We ran r2SCAN with HSE06 band edges on CaZn2As2 (No. 164) and found that its p-type limit of EF − EV is -1.09 eV and its n-type doping limit (E_CBM − EF) is 0.29 eV.

We ran r2SCAN with HSE06 band edges on NdEr3S6 (No. 11) and found that its p-type limit of EF − EV is -0.11 eV and its n-type doping limit (E_CBM − EF) is -0.83 eV.

When MgMo3S4 (No. 2) is calculated with r2SCAN with HSE06 band edges, the p-type limit of EF − EV is 0.04 eV and the n-type doping limit (E_CBM − EF) is 1.19 eV.

When LiTlHPO3 (No. 5) is calculated with r2SCAN+rVV10 with HSE06 band edges, the p-type limit of EF − EV is 1.78 eV and the n-type doping limit (E_CBM − EF) is 1.83 eV.

When AgCuHgSiSe4 (No. 82) is calculated with r2SCAN with HSE06 band edges (remark: only lower bounds), the p-type limit of EF − EV is 0.46 eV and the n-type doping limit (E_CBM − EF) is 0.07 eV.

We ran r2SCAN with HSE06 band edges on CuInSeS (No. 9) and found that its p-type limit of EF − EV is -0.13 eV and its n-type doping limit (E_CBM − EF) is -0.24 eV.

We ran r2SCAN+rVV10 with HSE06 band edges on Cu2CdGeTe4 (I-42m) and found that its p-type limit of EF − EV is -0.11 eV and its n-type doping limit (E_CBM − EF) is 0.23 eV.

When BaTb2S4 (Pnma) is calculated with r2SCAN+rVV10 with HSE06 band edges, the p-type limit of EF − EV is -0.17 eV and the n-type doping limit (E_CBM − EF) is -1.00 eV.

We ran r2SCAN with HSE06 band edges on Y4Al2O9 (P21/c) and found that its p-type limit of EF − EV is 1.44 eV and its n-type doping limit (E_CBM − EF) is 0.53 eV.

When SrBiO3 (C2/c) is calculated with r2SCAN with HSE06 band edges, the p-type limit of EF − EV is 0.46 eV and the n-type doping limit (E_CBM − EF) is 0.54 eV.

We ran r2SCAN with HSE06 band edges on K2LiAlP2 (Ibam) and found that its p-type limit of EF − EV is 0.00 eV and its n-type doping limit (E_CBM − EF) is 0.40 eV.

When Lu6WO12 (No. 148) is calculated with r2SCAN with HSE06 band edges (remark: only lower bounds), the p-type limit of EF − EV is 1.29 eV and the n-type doping limit (E_CBM − EF) is 0.58 eV.

When SnGeO4 (I41md) is calculated with r2SCAN with HSE06 band edges, the p-type limit of EF − EV is 0.81 eV and the n-type doping limit (E_CBM − EF) is -1.78 eV.